* melt-quenched amorphous Si₅₅C₄₅ (at.%, ρ = 2.680 g/cm³): r2SCAN+rVV10 (remark: a learned potential made the glass) Young's modulus 238.658 GPa, mean bond length 1.978 Å, formation energy 0.207 eV/atom, pressure -9.073 GPa
* HfIn₂ [Cmcm]: r2SCAN meta-GGA permittivity at 633 nm (ε1) 5.2, permittivity at 633 nm (ε2) 23
* CsLaTe₂O₈ [P3̄m1]: BEEF-vdW lowest optical phonon at the zone centre (negative if imaginary) -27.77 cm⁻¹
* AgCoPO4 [P-1]: r2SCAN+U energy above hull 0.0 meV/atom, density 5.30 g/cm³
* rutile stannic oxide [P4₂/mnm]: GGA-PBEsol (remark: without LO-TO splitting) highest zone-center phonon 733 cm⁻¹; vs experimental value: highest zone-centre phonon 776 cm⁻¹ (rutile, single crystal, B2g, Raman)
* Y6Mg6N4Se7Br2F2 [C2/m]: r2SCAN meta-GGA volume 19.6 Å³ per atom
* SrNi₂(AsO₄)₂(0001) slab [R3̄], terminated by half a plane of Sr, with O beneath, from the bulk band edges: HSE06 hybrid DFT surface ionization energy 6.55 eV
* NaAlAsH [P6₃mc], 9 GPa: PET-MAD-S 1.6 (machine-learned potential) lowest optical phonon at the zone centre (negative if imaginary) 93.22 cm⁻¹
* film of Li₃N(101̄0) on CuAlS₂(110): r2SCAN+rVV10 with HSE06 band edges valence offset (film less substrate) 1.89 eV, conduction offset (film less substrate) 0.762 eV
* AgHgSI [P2₁2₁2₁]: r2SCAN+rVV10 (remark: without LO-TO splitting) highest zone-center phonon 349 cm⁻¹
* C₁₁H₁₄N₃O₅P [P1̄]: r2SCAN+rVV10 formation energy -0.33 eV per atom
* Y₃AsO₇ [Cmcm]: r2SCAN shifted to the HSE06 gap refractive index at 589 nm (along a) 1.97, refractive index at 589 nm (along b) 1.97, refractive index at 589 nm (along c) 1.98
* Pd₃Te₄ [Fd3̄m]: PBEsol+SOC superconducting gap 0.078 meV, London penetration depth 68 nm, coherence length 770 nm, Sommerfeld coefficient with phonon enhancement 16 mJ/(K² mol of formula units), states of both spins at Fermi level 0.64 per eV per atom, plasma energy 3.5 eV
* FeTa₂Te₆ [C2/m]: r2SCAN+rVV10 volume 28.0 Å³ per atom
* La2Pt4CuGa3 [P-4m2]: r2SCAN meta-GGA (remark: metallic, and in good metals electrons carry most of the heat) bulk over shear modulus 4.40, longitudinal sound speed 3.83 km/s, transverse sound speed 1.60 km/s, mean sound speed 1.81 km/s, Debye temperature 201 K, minimum lattice thermal conductivity 0.55 W/(m K)
* Co₄Ta₂O₉ [P3̄c1]: r2SCAN+U and HSE06 strongest infrared line 586 cm-1, strongest infrared line's intensity 2670 km/mol, total infrared intensity 13216 km/mol, highest polar longitudinal frequency 783 cm-1